Computed values

According to r2SCAN, CaRh$_{2}$Sn (Fm-3m) has a volumetric mass density of 8.67 g/cm3, a signed distance to the hull of all other phases (positive above) of 27 meV atom⁻¹, a cohesion energy of 4.62 eV atom⁻¹ and a DOS at E$_{F}$ of 0.30 per eV per atom.